With DFT (r2SCAN), we obtain for NaLi2GaSb2 [Pmc21] a splitting of the top two valence bands of 0.06 eV.

With DFT (r2SCAN), we obtain for LiYAsH [No. 129] a splitting of the top two valence bands of 0.00 eV.

With r²SCAN+rVV10, we obtain for the strontium zinc antimonide Sr2ZnSb2 [No. 36] a splitting of the top two valence bands of 0.01 eV.

Calculations on the rubidium scandium telluride RbScTe2 [No. 194] with r²SCAN+rVV10 yield a splitting of the top two valence bands of 0.00 eV.

With DFT (r2SCAN), we obtain for Na2PdSeS [No. 36] a splitting of the top two valence bands of 0.03 eV.

With r²SCAN+rVV10, we obtain for C2H6ClN3OS [No. 14] a splitting of the top two valence bands of 0.00 eV.

Calculations on Pb9O4Br10 [P4/n] with r²SCAN+rVV10 yield a splitting of the top two valence bands of 0.00 eV.

Calculations on NdHo3S6 [P21/m] with DFT (r2SCAN) yield a splitting of the top two valence bands of 0.33 eV.